With r2SCAN meta-GGA, we obtain for TlFePuO6 [P-31c] a separation of the two highest valence bands in the VBM spin channel of 0.52 eV.

With r2SCAN meta-GGA, we obtain for K2 Li1 P2 Ti1 [Ibam] a separation of the two highest valence bands in the VBM spin channel of 0.00 eV.